DFT results

Within r2SCAN, Sn₂Mg₂Ba (space group P4/nmm) is found to have a cell volume V of 588.2 Å³ and a number of atoms in the cell of 20. ordered MgS₀.₅Se₀.₅ (space group R-3m) was studied in SevenNet-0 (machine-learned potential), where its volume of the unit cell (hexagonal axes) equals 232.9 Å³ and its number of atoms in the cell equals 12. AgK₅O₂Te (space group P4/mmm) was studied in MACE-MPA-0 (machine-learned potential), where its cell volume V (Z = 1) equals 278.8 Å³. Within r2SCAN, Pt₃Sr₂Si₅ (space group Ibam) is found to have a cell volume V (40 atoms) of 725.2 Å³.